DFT results

Ba2LaTaO6 (space group C2/m), holes
functional: HSE06+SOC
Seebeck coefficient α for a doping density of 1e+18/cm³ at 900 K: 871 uV/K
Seebeck coefficient α for a doping density of 1e+19/cm³ at 900 K: 673 uV/K
Seebeck coefficient α for a doping density of 1e+20/cm³ at 900 K: 475 uV/K
Seebeck coefficient α for a doping density of 1e+21/cm³ at 900 K: 278 uV/K

LaYO2(O2) (space group Cm), electrons
functional: r2SCAN+SOC
Seebeck coefficient α for a doping density of 1e+18/cm³ at 900 K: -792 uV/K
Seebeck coefficient α for a doping density of 1e+19/cm³ at 900 K: -593 uV/K
Seebeck coefficient α for a doping density of 1e+20/cm³ at 900 K: -396 uV/K
Seebeck coefficient α for a doping density of 1e+21/cm³ at 900 K: -205 uV/K

NaAsF6 (sodium hexafluoroarsenate) (space group Fm-3m), electrons
functional: HSE06+SOC
Seebeck coefficient α for a doping density of 1e+18/cm³ at 900 K: -608 uV/K
Seebeck coefficient α for a doping density of 1e+19/cm³ at 900 K: -411 uV/K
Seebeck coefficient α for a doping density of 1e+20/cm³ at 900 K: -220 uV/K
Seebeck coefficient α for a doping density of 1e+21/cm³ at 900 K: -72 uV/K

In2BP3O12 (space group P63/m), electrons
functional: HSE06+SOC
Seebeck coefficient α for a doping density of 1e+18/cm³ at 900 K: -563 uV/K
Seebeck coefficient α for a doping density of 1e+19/cm³ at 900 K: -366 uV/K
Seebeck coefficient α for a doping density of 1e+20/cm³ at 900 K: -180 uV/K

CdC10N2H8I2 (space group Cmmm), holes
functional: r2SCAN+SOC
Seebeck coefficient α for a doping density of 1e+18/cm³ at 900 K: 670 uV/K
Seebeck coefficient α for a doping density of 1e+19/cm³ at 900 K: 472 uV/K
Seebeck coefficient α for a doping density of 1e+20/cm³ at 900 K: 272 uV/K
Seebeck coefficient α for a doping density of 1e+21/cm³ at 900 K: 60 uV/K

La3NS3 (space group Pnma), electrons
functional: HSE06+SOC
Seebeck coefficient α for a doping density of 1e+18/cm³ at 900 K: -567 uV/K
Seebeck coefficient α for a doping density of 1e+19/cm³ at 900 K: -369 uV/K
Seebeck coefficient α for a doping density of 1e+20/cm³ at 900 K: -181 uV/K
Seebeck coefficient α for a doping density of 1e+21/cm³ at 900 K: -44 uV/K

Ba5Nb2O9(O2) (space group C2/c), holes
functional: r2SCAN+SOC
Seebeck coefficient α for a doping density of 1e+18/cm³ at 900 K: 726 uV/K
Seebeck coefficient α for a doping density of 1e+19/cm³ at 900 K: 528 uV/K
Seebeck coefficient α for a doping density of 1e+20/cm³ at 900 K: 329 uV/K
Seebeck coefficient α for a doping density of 1e+21/cm³ at 900 K: 122 uV/K

Zn2(BO3)(OH) (space group P21), holes
functional: HSE06+SOC
Seebeck coefficient α for a doping density of 1e+18/cm³ at 900 K: 818 uV/K
Seebeck coefficient α for a doping density of 1e+19/cm³ at 900 K: 620 uV/K
Seebeck coefficient α for a doping density of 1e+20/cm³ at 900 K: 421 uV/K
Seebeck coefficient α for a doping density of 1e+21/cm³ at 900 K: 222 uV/K